Co3Pd2Ni3 (Pmmm) by EAM (force field) → unit cell volume (Z = 1) 97.16 Å³, volume per atom 12.14 Å³
Tl2Sr2CoO7 (P-421m) by r2SCAN → conventional cell volume (Z = 2) 406.6 Å³, volume per atom 16.94 Å³
InAl2As3 (P3m1) by r2SCAN → conventional cell volume 147.8 Å³, number of atoms in the cell 6
Na2ScPS4 (P2/m) by r2SCAN → volume of the unit cell (Z = 1) 155.3 Å³
Co2VSi2 (I4/mmm) by vdW-DF3-opt2 → volume of the conventional unit cell (10 atoms) 121.5 Å³
Sr24ZrGe7O40 (Imm2) by r²SCANh → unit cell volume 2148 Å³, number of formula units Z 2
HfZrTiPd4P4 (Pm) by r2SCAN → unit cell volume 178.2 Å³, number of atoms in the cell 11
Ta2NbW2C5 (C2/m) by r2SCAN → conventional cell volume (20 atoms) 217.7 Å³, volume per atom 10.89 Å³
Ti4C3N (R-3m) by r2SCAN → unit cell volume (hexagonal axes) 239.3 Å³, number of formula units Z 3
FeSi-type osmium monosilicide (P213) by r2SCAN → cell volume 107.8 Å³, number of atoms in the cell 8, volume per atom 13.47 Å³
PbIn2O4 (Fd-3m) by r2SCAN → volume of the conventional unit cell (56 atoms) 853.4 Å³, volume per atom 15.24 Å³
CeLi2In (Fm-3m) by PBEsol → cell volume (16 atoms) 328.6 Å³
LaScAs2Te2 (Pmn21) by HSE06 → unit cell volume 302.9 Å³, number of atoms in the cell 12
Ta3Zr2NbSn2 (Pm) by PBEsol → volume of the unit cell 153.4 Å³, number of atoms in the cell 8, volume per atom 19.18 Å³
orpiment (diarsenic trisulfide) by r²SCAN+D3(BJ) → cell volume V (20 atoms) 470.2 Å³
Hf6IrIn2 (P-62m) by r2SCAN → conventional cell volume 192.2 Å³, number of atoms in the cell 9
BaGa2Sn4 (Cmmm) by r2SCAN → cell volume V 388.1 Å³, number of atoms in the cell 14
Fe2Co3 (R-3m) by EAM (force field) (remark: not the ground state) → cell volume V (hexagonal axes) 170.1 Å³, number of formula units Z 3
Al14Si3N18 (P3m1) by r2SCAN → unit cell volume 366.1 Å³, number of atoms in the cell 35
CsInO (R3m) by r²SCAN+rVV10 → unit cell volume (hexagonal axes, 9 atoms) 218.7 Å³
V3N (P-6m2) by PBEsol → unit cell volume (Z = 1) 44.38 Å³, volume per atom 11.10 Å³
Zr4S5Te3 (P3m1) by rVV10 → unit cell volume 315.4 Å³, number of formula units Z 1
Ba3O (R-3) by r2SCAN → unit-cell volume (hexagonal axes, 24 atoms) 983.8 Å³
TaNb3Co4P4 (Pm) by SevenNet-0 (machine-learned potential) → cell volume (12 atoms) 154.3 Å³
distrontium stannate (Sr2SnO4) (P42/ncm) by BEEF-vdW → volume of the conventional unit cell 437.2 Å³, number of formula units Z 4
ThCr2Si2-type NdCo2P2 by PBEsol → cell volume V 139.6 Å³, number of atoms in the cell 10
Rh8Pt (I4/mmm) by r2SCAN → unit cell volume 250.0 Å³, number of formula units Z 2
CuAuSeS3 (P21/m) by r2SCAN → cell volume V (Z = 2) 244.0 Å³, volume per atom 20.33 Å³
Nb4GaTe8 (F-43m) by TM → volume of the unit cell (Z = 4) 1371 Å³, volume per atom 26.37 Å³
ZnMgBr2I2 (Pmm2) by PBE+D3(BJ) → unit cell volume (6 atoms) 199.5 Å³
ZrTi5O6 (P-62m) by HSE06 → cell volume (12 atoms) 125.5 Å³
SnPb2ZnSeTe3 (Pm) by HSE06 → unit cell volume 258.1 Å³, number of formula units Z 1